HSE06+D3(BJ) run on monoclinic Sn2 Te6 Zr1 (space group C2/m, monoclinic) finished: cell volume (18 atoms) = 529.4 Å³
DFT (r2SCAN) run on CdSiF6 (space group R-3) finished: cell volume (hexagonal axes) = 294.2 Å³, number of atoms in the cell = 24, volume per atom = 12.26 Å³
r2SCAN+rVV10 run on ZrTaAs2 (space group P-6m2) finished: cell volume (Z = 2) = 152.6 Å³
DFT (r2SCAN) run on monoclinic C8 Sc3 Ta4 Ti1 (space group C2/m, monoclinic) finished: cell volume (Z = 2) = 363.8 Å³
DFT (LDA) run on CsRbBr2Cl4 (space group R-3m) finished: cell volume (hexagonal axes) = 648.0 Å³, number of atoms in the cell = 24
DFT (PBEsol) run on rock-salt HfB (space group Fm-3m, cubic) finished: cell volume = 110.0 Å³, number of formula units Z = 4
Stillinger-Weber (force field) run on rhombohedral Cd1 Hg1 Te2 (space group R3m, rhombohedral) finished: cell volume (hexagonal axes) = 406.1 Å³, number of formula units Z = 3
DFT (r2SCAN) run on orthorhombic Ag2 La3 Ni2 Si4 (space group Immm, orthorhombic) finished: cell volume (22 atoms) = 443.3 Å³, volume per atom = 20.15 Å³
hybrid DFT (HSE06) run on rhombohedral Rb3 Se1 Te3 V1 (space group R3m, rhombohedral) finished: cell volume (hexagonal axes, Z = 3) = 995.7 Å³, volume per atom = 41.49 Å³
DFT (r2SCAN) run on triclinic As1 La1 P4 (space group P-1, triclinic) finished: cell volume (Z = 2) = 266.3 Å³, volume per atom = 22.19 Å³
rev-vdW-DF2 run on monoclinic Si1 Te2 (space group P21/c, monoclinic) finished: cell volume = 395.1 Å³, number of atoms in the cell = 12
DFT (r2SCAN) run on NiTi2O5 (space group C2/c) finished: cell volume = 331.2 Å³, number of atoms in the cell = 32, volume per atom = 10.35 Å³
DFT (r2SCAN) run on cubic B6 La1 (space group Pm-3m, cubic) finished: cell volume (Z = 1) = 71.61 Å³
MACE-MPA-0 (machine-learned potential) run on TaIr3 (space group I4/mmm) finished: cell volume = 242.2 Å³, number of atoms in the cell = 16
DFT (r2SCAN) run on tetragonal Al3 B2 Fe5 (space group P4/mbm, tetragonal) finished: cell volume (Z = 2) = 214.8 Å³
r2SCAN+D3(BJ)-ATM run on Y2O2BrI (space group P4mm) finished: cell volume = 132.8 Å³, number of atoms in the cell = 6
DFT (r2SCAN) run on hexagonal B2 Ge1 Nb4 Sn1 (space group P-6m2, hexagonal) finished: cell volume = 125.4 Å³, number of formula units Z = 1, volume per atom = 15.67 Å³
DFT (r2SCAN) run on K5Co8S10 (space group P1) finished: cell volume = 483.0 Å³, number of formula units Z = 1, volume per atom = 21.00 Å³
DFT (r2SCAN) run on tetragonal As2 Ir2 K1 Mn4 (space group P4/mmm, tetragonal) finished: cell volume = 166.0 Å³, number of formula units Z = 1
DFT (PBEsol) run on NaIn3 (space group I4/mmm) finished: cell volume = 198.1 Å³, number of formula units Z = 2, volume per atom = 24.76 Å³
PET-OMat-S (machine-learned potential) run on orthorhombic Al1 Au1 (space group Pnma, orthorhombic) finished: cell volume (Z = 4) = 140.3 Å³, volume per atom = 17.53 Å³
HSE03+SOC run on Hf4Ru3Zn (space group P4/mmm) finished: cell volume = 137.1 Å³, number of formula units Z = 1
MS-PBEl run on Cu2AgAu (space group P2/m) finished: cell volume = 57.92 Å³, number of atoms in the cell = 4
r2SCAN+D3(BJ) run on CN (space group Pnnm) finished: cell volume = 48.89 Å³, number of formula units Z = 4, volume per atom = 6.111 Å³
MACE-MPA-0 (machine-learned potential) run on tetragonal Gd1 N1 Sc2 Zn1 (space group P4/mmm, tetragonal) finished: cell volume = 93.43 Å³, number of atoms in the cell = 5
PET-OMat-S (machine-learned potential) run on Sc2ZrTiCu8 (space group I4/mmm) finished: cell volume (24 atoms) = 355.8 Å³
r2SCAN+rVV10 run on rhombohedral Na1 Rb3 S8 U3 (space group R-3m, rhombohedral) finished: cell volume (hexagonal axes, 45 atoms) = 1302 Å³
DFT (PBEsol) run on monoclinic Cu3 Ni1 Ru2 W2 (space group Cm, monoclinic) finished: cell volume (Z = 4) = 411.1 Å³
PET-OMat-S (machine-learned potential) run on cubic Ag1 Cu1 La1 Sc1 (space group F-43m, cubic) finished: cell volume (16 atoms) = 364.8 Å³, volume per atom = 22.80 Å³
HSEsol run on BaZnS2 (space group Cmc21) finished: cell volume = 385.4 Å³, number of atoms in the cell = 16, volume per atom = 24.09 Å³
DFT (r2SCAN) run on orthorhombic Bi2 Mo1 Np1 O8 (space group Cmmm, orthorhombic) finished: cell volume = 359.3 Å³, number of formula units Z = 2, volume per atom = 14.97 Å³
HISS+SOC run on monoclinic As4 Ca1 Sr1 (space group C2/m, monoclinic) finished: cell volume (12 atoms) = 297.2 Å³